DFT results

According to r2SCAN+U+rVV10, VLiCl4 in P-1 has an unsigned quadrupole coupling constant (QCC) of V of 8.34 MHz and a position of the highest-frequency peak in the vanadium NQR spectrum of 1.62 MHz.